Computed values

BiMgF6 (P-31c)
functional: DFT (r2SCAN)
G: 24.9 GPa
Young's modulus (Y): 60.1 GPa
Poisson's ratio: 0.21
theoretical density: 5.17 g/cc
inverse volume compressibility: 31.8 GPa
universal elastic anisotropy (A_U): 1.5

Y4Co4Ga(010) surface (C2/m), film 4.0 angstroms in thickness
functional: hybrid DFT (HSE06)
remark: doubtful
density of states N(E) averaged over approximately E_F ± 0.2 eV: 0.656 states/eV per atom

InAl2As3 (Cc), negative charge carriers (e⁻)
functional: r²SCAN + spin-orbit coupling
maximum PF/τ at 300 K with a Seebeck coefficient of at least 100 μV/K in magnitude: 9.8 ×10¹⁰ W/(m K² s)
maximum PF/τ at 600 K with a Seebeck coefficient of at least 100 μV/K in magnitude: 41 ×10¹⁰ W/(m K² s)

Ga3Al4P6N (R3m)
functional: DFT-PBEsol
E_form: -0.41 eV/atom

CaNi2(P2O7)2 (P1)
functional: r²SCAN+U
average Bader volume per Ca atom: 12.1 Å3
average Bader volume per Ni atom: 8.7 Å3
average Bader volume per P atom: 2.8 Å3
average Bader volume per O atom: 14.5 Å3

LiAcOBr2 (P4/nmm)
functional: DFT (r2SCAN)
m_e* (DOS): 1.2 m₀
effective conduction band density of states (300 K): 3.4e+19 per cm³
energy separation between the two lowest conduction bands: 0.55 eV
effective mass of a hole (m*_h): 2.9 m₀
valence band DOS mass: 3.8 m₀
effective DOS N_v (T = 300 K): 1.9e+20 per cm³

Sn3S4Se2, 2D slab
functional: GLLB-SC
theoretical direct band gap: 1.937 eV

FeV(P2O7)2 (P1)
functional: r²SCAN+U and HSE06
remark: signs depend on the cell's orientation
piezo coefficient d31: -1.4 pC/N
piezo coefficient d32: 0.0 pC/N
piezo coefficient d33: -0.5 pC/N
piezo coefficient d34: 1.7 pC/N
piezo coefficient d35: -0.5 pC/N
piezo coefficient d36: 3.3 pC/N